Calculated properties

When the interface of Zn₀.₀₆₂₅Mg₀.₉₃₇₅S₀.₇₅Se₀.₂₅ with Al₀.₃₁₂₅Ga₀.₆₈₇₅As₀.₈₇₅P₀.₁₂₅, coherently strained to (110)-oriented Ge is calculated with HSE06 with spin–orbit coupling (remark: this method failed a lab check: barrier for electrons), the electron barrier from the first layer into the second is -0.114 eV. When the nitrogen–silicon complex (N_O–Si_Sc) in bixbyite Sc₂O₃ is calculated with r2SCAN, the binding energy (positive if they attract) (N_O(+4) + Si_Sc(+1) → N_O–Si_Sc(+5)) is 0.28 eV, the binding energy (positive if they attract) (N_O(+3) + Si_Sc(+1) → N_O–Si_Sc(+4)) is 0.86 eV, the binding energy (positive if they attract) (N_O(+2) + Si_Sc(+1) → N_O–Si_Sc(+3)) is 0.76 eV, the binding energy (positive if they attract) (N_O(+1) + Si_Sc(+1) → N_O–Si_Sc(+2)) is 0.75 eV, the binding energy (positive if they attract) (N_O(0) + Si_Sc(+1) → N_O–Si_Sc(+1)) is 0.68 eV and the binding energy (positive if they attract) (N_O(-1) + Si_Sc(+1) → N_O–Si_Sc(0)) is 0.71 eV.